Calculated properties

NaLi2AgS2 (space group Ibam) by r2SCAN meta-GGA → non-SOC r2SCAN band gap 2.91 eV